Computed values

* C20H8Br2O2 (space group P21/c): r²SCAN+rVV10 4p orbital population per Br atom (occupied states) 5.0, DOS-weighted average of E − E_VBM over occupied Br 4p states -2.78 eV